DFT results

ZrPt6Cu intermetallic (P4/mmm), at 8 gigapascals
functional: r2SCAN
reflectance at 589 nm: 58.23 %
refractive index at 589 nm: 4.396
extinction coefficient at 589 nm: 3.602
refractive index at 193 nm: 1.280
extinction coefficient at 193 nm: 1.906

Sr3WSe6 (strontium tungsten selenide) (C2/m)
functional: PBEsol
reflectance at 589 nm: 21.09 %
refractive index at 589 nm: 1.769
extinction coefficient at 589 nm: 1.140
refractive index at 193 nm: 1.594
extinction coefficient at 193 nm: 1.806

GeSe (Pmma)
functional: r²SCAN+D3(BJ)
reflectance at 589 nm: 22.25 %
refractive index at 589 nm: 2.769
extinction coefficient at 589 nm: 0.200
refractive index at 193 nm: 1.760
extinction coefficient at 193 nm: 2.458
measured: GeSe (Pnma): refractive index = 4.25 (at 589 nm)

V2In intermetallic (Cmcm)
functional: r2SCAN
remark: doubtful: the cells may differ in a second way, such as a distortion that only some of them made, so their differences needn't come from the stated change
reflectance at 589 nm: 53.85 %
refractive index at 589 nm: 3.689
refractive index at 193 nm: 1.623
extinction coefficient at 193 nm: 2.410

4H-Ge (P6_3/mmc)
functional: TPSS
reflectance at 589 nm: 49.34 %
refractive index at 589 nm: 4.823
extinction coefficient at 589 nm: 2.042
refractive index at 193 nm: 0.796
extinction coefficient at 193 nm: 2.545
measured: Ge (diamond, Fd-3m): refractive index = 4 (298 K)

Nb2MoWSe8 (niobium molybdenum tungsten selenide) (Pm)
functional: rev-vdW-DF2
reflectance at 589 nm: 40.53 %
refractive index at 589 nm: 4.330
extinction coefficient at 589 nm: 0.848
refractive index at 193 nm: 1.368
extinction coefficient at 193 nm: 2.238